Simulation summary

Task: estimate the r2SCAN result for Ga₁₆Ru₇Zr₆ (space group Fm3̄m).
Answer: crystallographic density Dx 8.41 g/cc, decomposition energy (negative if stable) 64 meV atom⁻¹, cohesion energy 4.78 eV/atom and N(EF) 0.41 per eV per atom

Q: What does r2SCAN give for ZnCoSr₂N (space group P4/mmm)?
A: The CIE L* is 69, the CIELAB a* is 2, the CIELAB yellow-blue coordinate b* is -5 and the C* (CIELAB color) is 5.

Task: estimate the MACE-MPA-0 (machine-learned potential) result for FeGaV₆ (space group Pm3̄).
Answer: bulk modulus B0 130 GPa

Task: estimate the vdW-DF2 result for Cd₃BaO₄ (space group Cmmm).
Answer: electronic density of states near the Fermi level (within about 0.2 eV) 0.192 states/eV per atom

Task: estimate the HSE06 result for YGeS₃ (space group P2₁/c).
Answer: calculated Eg (direct) 2.94 eV and calculated band gap with SOC 2.80 eV

Task: estimate the r2SCAN+U result for Mn₂CsO₄ (space group Pmmn).
Answer: hole effective mass along the c axis 1.1 m_e, hole effective mass along a 2.6 m_e and hole effective mass along b 19 m_e

Task: estimate the LDA result for Ni₂PdPtMn₂ (space group P4/mmm) (at 2 GPa) (remark: doubtful).
Answer: magnetocrystalline anisotropy energy E_MCA (positive favors an easy axis) 0.346 meV atom⁻¹ and uniaxial magnetocrystalline anisotropy constant Ku (positive for easy axis) 4.534 MJ/m³

Task: estimate the r2SCAN result for MoRu3Al2 (space group P4/mmm).
Answer: bulk modulus B0 241 GPa